Calculated properties

| compound | symmetry | theory | optical absorption per unit volume of a small spherical particle in water between 400 and 700 nm [μm²/μm³] | optical absorption per unit volume of a small spherical particle in water between 700 and 1350 nm [μm²/μm³] |
|---|---|---|---|---|
| ScAl3 | P63/mmc | r2SCAN meta-GGA | 11 | 4.4 |
| RhBi intermetallic | Pnma | r2SCAN meta-GGA | 13 | 4.2 |
| CaBe13 | Fm-3c | r2SCAN meta-GGA | 16 | 3.9 |
| Ti₄NiRh intermetallic | P4/mmm | r2SCAN meta-GGA | 13 | 4.0 |
| yttrium indium phosphide (Y₂InP) | R-3m | r2SCAN+rVV10 | 17 | 8.5 |
| SrCaSn2 | P4/mmm | r2SCAN meta-GGA | 27 | 4.5 |
| sodium vanadium selenide (NaVSe₂) | R-3m | r2SCAN meta-GGA | 7.0 | 2.7 |
| scandium bismuth selenide (Sc₄Bi₃Se) | Cmmm | r2SCAN+rVV10 | 13 | 5.7 |